First-principles data

When CaPdPo (F-43m) is calculated with r2SCAN, the volume of the unit cell (Z = 4) is 312.8 Å³.
We ran PBEsol on ZrPdGe2 (Pmc21) and found that its cell volume (8 atoms) is 138.4 Å³.
We ran MACE-MPA-0 (machine-learned potential) on Ba2SrTi3O9 (P4/mmm) and found that its cell volume is 192.3 Å³ and its number of formula units Z is 1.
When YAlO3 (Pnma) is calculated with revPBE+D3, the unit cell volume is 204.2 Å³, the number of formula units Z is 4 and the volume per atom is 10.21 Å³.
When La2NiPdZn (Cm) is calculated with HSE12, the cell volume is 219.7 Å³, the number of atoms in the cell is 10 and the volume per atom is 21.97 Å³.
When Zr2CN (R-3m) is calculated with SevenNet-l3i5 (machine-learned potential), the unit cell volume (hexagonal axes, 12 atoms) is 152.9 Å³.
When GaAl2Sb3 (Imm2) is calculated with MACE-MPA-0 (machine-learned potential), the conventional cell volume is 358.6 Å³ and the number of atoms in the cell is 12.
When cubic perovskite RbPbI3 is calculated with r2SCAN, the volume of the unit cell (Z = 1) is 254.4 Å³.
When ZnGaPS (R3m) is calculated with HSE06, the unit cell volume (hexagonal axes, Z = 3) is 243.0 Å³ and the volume per atom is 20.25 Å³.
When Mg2BeCd2HgS6 (Pm) is calculated with PET-OMat-S (machine-learned potential), the volume of the conventional unit cell (Z = 1) is 275.8 Å³ and the volume per atom is 22.98 Å³.
When PbICl (Cmcm) is calculated with rev-vdW-DF2, the unit-cell volume (Z = 4) is 409.4 Å³.
We ran SevenNet-l3i5 (machine-learned potential) on Al3P2As (Immm) and found that its unit cell volume is 201.6 Å³, its number of formula units Z is 2 and its volume per atom is 16.80 Å³.
When Cs2PbCd2Se4 (C2/m) is calculated with r2SCAN, the conventional cell volume is 603.2 Å³ and the number of atoms in the cell is 18.
We ran HSE06 on RbTaTeO6 (Imma) and found that its cell volume (36 atoms) is 541.4 Å³ and its volume per atom is 15.04 Å³.
When IrSbTe (P21/c) is calculated with PBEsol, the cell volume V (Z = 4) is 273.6 Å³.
We ran PBEsol on Sm3SbO3 (C2/m) and found that its unit cell volume (28 atoms) is 549.2 Å³.
We ran PBEsol on TiTaWCo (F-43m) and found that its unit cell volume is 234.7 Å³, its number of atoms in the cell is 16 and its volume per atom is 14.67 Å³.
We ran GFN1-xTB (tight binding) on HfTi4N5 (R-3m) and found that its unit-cell volume (hexagonal axes, 30 atoms) is 281.1 Å³.
When PtAg3 (Pm-3m) is calculated with r2SCAN, the cell volume is 66.88 Å³, the number of atoms in the cell is 4 and the volume per atom is 16.72 Å³.
We ran r2SCAN+D3(BJ) on Ba2TlIO6 (R-3) and found that its cell volume (hexagonal axes) is 507.6 Å³ and its number of atoms in the cell is 30.
We ran r2SCANh on BiInTe (Pnma) and found that its unit cell volume (Z = 4) is 433.1 Å³.
When Cu8Ga (I4/mmm) is calculated with r2SCAN, the cell volume V is 212.3 Å³ and the number of formula units Z is 2.
We ran r2SCAN on PbSeO4 (P21/c) and found that its unit-cell volume is 362.2 Å³ and its number of atoms in the cell is 24.
When MnPd2Pb (Fm-3m) is calculated with PBEsol, the volume of the conventional unit cell is 265.9 Å³, the number of formula units Z is 4 and the volume per atom is 16.62 Å³.